Formula  Space group  Theory  Result
Dy₂GeSe  C2/c, no. 15  r2SCAN meta-GGA  ρ_calc 8.00 g cm⁻³; energy relative to competing phases -26 meV/atom; DOS(E_F) 0.11 per eV per atom
Co₂Fe₃W(PO₄)₆  R3, no. 146  r²SCAN+U  J_s 0.11 T
Ca₂LaBiO₆  P2₁/c, no. 14  r2SCAN meta-GGA  average electron effective mass 0.90 m₀
C₁₆H₂₀CuN₁₄  P1̄, no. 2  r²SCAN+rVV10 shifted to the HSE06 gap  RI at 589 nm (vibration direction 44° from b) 1.58; 589 nm refractive index along an indicatrix axis inclined at 42° to a 1.70; refractive index n for 589 nm light polarised at 22° to the c axis 2.05